At the r2SCAN+rVV10 level, hexagonal Ta3Nb3Te8 in P-6, no. 174 shows a largest principal value of ω_p of 2.97 eV and an ω_p,max/ω_p,mid of 5.2.